Simulation summary

According to r²SCAN+rVV10 shifted to the HSE06 gap, Ca2Cs2S6U [No. 12] has a long-wavelength refractive index of 2.12, an ε∞ of 4.51, a 589 nm refractive index of 2.27, a zero-frequency electronic birefringence Δn(0) of 0.080, a birefringence (λ = 589 nm) of 0.122 and a photon energy hν at the 1 per micron onset of direct absorption of 2.92 eV.
At the r²SCAN shifted to the HSE06 gap level, GdKO3Pd [No. 12] shows a long-wavelength refractive index of 2.16, an ε∞ of 4.67, a 589 nm refractive index of 2.26, a zero-frequency electronic birefringence Δn(0) of 0.307, a birefringence (λ = 589 nm) of 0.403 and a photon energy hν at the 1 per micron onset of direct absorption of 3.07 eV.
According to r²SCAN shifted to the HSE06 gap, Bi2O3 [Pm] has a long-wavelength refractive index of 2.38, an ε∞ of 5.65, a 589 nm refractive index of 2.51, a zero-frequency electronic birefringence Δn(0) of 0.167, a birefringence (λ = 589 nm) of 0.214 and an Abbe no. of 14. When Bi2O3 (monoclinic, P21/c) is measured, the refractive index is 2.45 (at 589 nm, only one index listed).
At the r²SCAN+rVV10 shifted to the HSE06 gap level, AgB2Cl8Cs [No. 147] shows a long-wavelength refractive index of 1.75, an ε∞ of 3.08, a 589 nm refractive index of 1.78, a zero-frequency electronic birefringence Δn(0) of 0.007, a birefringence (λ = 589 nm) of 0.007 and an Abbe no. of 50.
According to r²SCAN+rVV10 shifted to the HSE06 gap, I3S24Sb [No. 160] has a long-wavelength refractive index of 2.32, an ε∞ of 5.36, a 589 nm refractive index of 2.46, a zero-frequency electronic birefringence Δn(0) of 0.414, a birefringence (λ = 589 nm) of 0.494 and an Abbe no. of 12.
According to r²SCAN shifted to the HSE06 gap, π-BGdO3 [No. 15] has a long-wavelength refractive index of 1.79, an ε∞ of 3.21, a 589 nm refractive index of 1.81, a zero-frequency electronic birefringence Δn(0) of 0.009, a birefringence (λ = 589 nm) of 0.008 and an Abbe no. of 72. In experiments on BGdO3 (phase not stated), the refractive index is 1.831 (at 589 nm, greatest principal value).
According to r²SCAN+rVV10 shifted to the HSE06 gap, C5H6O7U [No. 4] has a long-wavelength refractive index of 1.69, an ε∞ of 2.85, a 589 nm refractive index of 1.71, a zero-frequency electronic birefringence Δn(0) of 0.114, a birefringence (λ = 589 nm) of 0.124 and an Abbe no. of 38.
According to r²SCAN shifted to the HSE06 gap, Ba4O12ReScW [No. 160] has a long-wavelength refractive index of 2.19, an ε∞ of 4.79, a 589 nm refractive index of 2.28, a zero-frequency electronic birefringence Δn(0) of 0.050, a birefringence (λ = 589 nm) of 0.049 and an Abbe no. of 18.